First-principles data

Calculations on Ag3Pd3O8 (R-3m) with r²SCAN yield a unit-cell volume (hexagonal axes, 42 atoms) of 573.3 Å³ and a volume per atom of 13.65 Å³.
With PBEsol, we obtain for Ni1 Rh2 (C2/m, no. 12) a unit-cell volume (Z = 4) of 151.1 Å³.
Calculations on ordered Cd₀.₅Zn₀.₅Te (P3m1, no. 156) with r²SCAN yield a unit-cell volume (4 atoms) of 127.3 Å³.
Calculations on Ti3NbN2 (Cmcm) with r²SCAN yield a unit-cell volume (24 atoms) of 302.9 Å³.
Calculations on AgHg2ScSe4 (I-42m) with SevenNet-l3i5 (machine-learned potential) yield a unit-cell volume of 475.0 Å³ and a number of formula units Z of 2.
With r²SCAN, we obtain for Sr4MgRe2O12 (R-3m) a unit-cell volume (hexagonal axes, Z = 3) of 710.8 Å³.
Calculations on Co2ClF3 (P-1) with r2SCAN+U+rVV10 yield a unit-cell volume (48 atoms) of 675.4 Å³.
With MACE-MPA-0 (machine-learned potential), we obtain for Hg2Cu3S3Te2 (R3m) a unit-cell volume (hexagonal axes, Z = 3) of 718.3 Å³.